At the r²SCAN level, Dy(IO3)3 in P21/c shows an n-type DOS effective mass of 2.3 m₀, an electron effective density of states (Nc) at 300 K of 8.9e+19 per cm³, an energy distance from the lowest conduction band to the next of 0.00 eV, a mh of 5.7 m₀, a mh* (DOS) of 4.7 m₀ and an effective valence band density of states (300 K) of 2.5e+20 per cm³.
According to r²SCAN, a-TaN (atomic ratio Ta:N = 66:34) (remark: a learned potential made the glass; some cells are partly ordered; this method failed its lab check) has a total thermal conductivity at 100 K of 1.40 W/(m K), a total thermal conductivity at 150 K of 1.95 W/(m K), a total thermal conductivity at 200 K of 2.48 W/(m K), a total thermal conductivity at 250 K of 3.01 W/(m K), a total thermal conductivity at 400 K of 4.61 W/(m K) and a total thermal conductivity at 500 K of 5.71 W/(m K).
According to r²SCAN, Au2 Mo1 Ti2 in Cmmm, #65 (remark: elastically unstable) has an elastic constant C11 of 224 GPa, an elastic constant C12 of 131 GPa, an elastic constant C13 of 112 GPa, an elastic constant C22 of 241 GPa, an elastic constant C23 of 93.3 GPa and an elastic constant C33 of 221 GPa.
At the GGA-PBEsol level, Au2 Ga1 Pd1 Sc4 in R-3m, #166 (remark: without LO-TO splitting) shows a highest optical phonon frequency at Γ of 227 cm⁻¹.
According to r2SCAN+rVV10 with HSE06 band edges, a ZnSnAs2 (110)/SrBi2O4 (100) junction has a hole barrier from ZnSnAs2 into SrBi2O4 of 2.06 eV and an electron barrier from SrBi2O4 into ZnSnAs2 of -0.831 eV.
According to r2SCAN+D3(BJ), Cd4 Mg1 S5 in Imm2, #44 (remark: doubtful: it includes the strain energy of another functional's geometry) has a ΔHf of -1.02 eV per atom.
According to r²SCAN, Cm5Ru2O12 in C2/m has a cell volume per atom of 14.1 Å³/atom.
According to r²SCAN, Ba2 O6 Pu1 Ta1 in C2/m, #12 has a first-neighbor distance r(Ta–O) of 2.00 Å, a first-neighbor distance r(Pu–O) of 2.32 Å and a first-neighbor distance r(Ba–O) of 2.73 Å.
According to r²SCAN, B4 Co4 Pr1 in P4_2/n, #86 has a dNN(B–B) of 1.79 Å, a first-neighbor distance r(Co–B) of 1.98 Å and a first-neighbor distance r(Pr–B) of 2.82 Å.
At the PBEsol+DMFT at 600 K with a fixed double counting, paramagnetic level, Co1 Ti3 W6 in P4/mmm, #123 (double counting: fixed, bands: pbesol, kelvin: 600) shows a DMFT spectral gap in the paramagnetic state of 0.0 eV, a DMFT mass enhancement of 1.14, a Sommerfeld constant per formula unit calculated within DMFT of 16.0 mJ/(mol K²), a largest PM-state long-lived site magnetic moment along one axis calculated with DMFT of 0.26 Bohr magnetons and a largest unscreened (instantaneous) local moment along one axis within DMFT of 1.60 Bohr magnetons.
According to HSE, a nearest-neighbor Si_{In}–C_{O} pair in bixbyite In2O3 in Ia-3, #206 (remark: C_O–Si_In(+5) has rearranged away from the named sites; C_O–Si_In(+5) may not be converged; C_O–Si_In(+4) has rearranged away from the named sites) has a transition level ε(+5/+4) measured from the VBM of 1.92 eV and a transition level ε(+5/+4) measured down from the CBM of 0.68 eV.
At the r²SCAN level, Cu1 Sc1 Zn1 Zr1 in F-43m, #216 (remark: metallic, and in good metals electrons carry most of the heat) shows a K/G of 2.48, a longitudinal speed of sound of 5.05 km s⁻¹, a shear-wave speed cs of 2.58 km s⁻¹, a vm of 2.89 km s⁻¹, a θD of 330 K and a κph,min of 0.83 W/(m K).
At the r²SCAN level, WRu2 in C2/m shows an Im ε_inter at ħω = 0.5 eV of 78, an Im ε_inter at ħω = 0.75 eV of 76, an Im ε_inter at ħω = 1 eV of 62, an Im ε_inter at ħω = 1.25 eV of 53, an Im ε_inter at ħω = 1.5 eV of 47 and an Im ε_inter at ħω = 2 eV of 43.
At the r2SCAN with spin–orbit coupling level, Ba3 O9 Pt2 Zr1 in P6_3/mmc, #194 shows a valence-band spin splitting Δv of 0.00 meV, a valence-band spin-splitting coefficient α of 0.00 eV Å, a magnitude of the conduction-band spin splitting of 0.00 meV and a coefficient α of the linear-in-k spin splitting in the conduction band of 0.00 eV Å.
In the lab, Pd2MnSn (Fm-3m) shows an ordered moment of 4.2 μB (for Mn). According to optB86b-vdW, Pd2MnSn in Fm-3m has a site-resolved spin magnetic moment of Mn of 3.90 Bohr magnetons.
At the r²SCAN level, C3 Sc2 Sn3 Ta4 in C2/c, #15 shows a cell volume per atom of 16.1 Å³/atom.